amorphous Hf$_{0.64}$Lu$_{0.36}$O$_{0.73}$N$_{0.73}$ by r2SCAN+rVV10 (remark: a learned potential made the glass) => clamped-ion relative permittivity 5.74, total static dielectric constant 23.8
amorphous Se$_{44}$Sb$_{27}$As$_{17}$Si$_{12}$ by r2SCAN+rVV10 (remark: a learned potential made the glass) => clamped-ion relative permittivity 9.78, total static dielectric constant 16.2